Calculated properties

When orthorhombic LaPdAg₂ (Cmcm) is calculated with r2SCAN, the nearest-neighbour Pd–Ag distance is 2.80 Å and the nearest-neighbour La–Pd distance is 2.89 Å.
When ThMn3Ga2 (P6/mmm) is calculated with r2SCAN, the calculated density is 8.17 g/cm^3, the decomposition energy (negative if stable) is 85 meV per atom, the cohesive energy Ec is 3.86 eV/atom and the total density of states (TDOS) at EF is 0.70 per eV per atom.